Simulation summary

Calculations on Sr$_{7}$Sn(BO$_{3}$)$_{6}$ in R$\bar{3}$, no. 148 with r2SCAN yield an elastic stiffness constant C$_{15}$ of 6.4 GPa.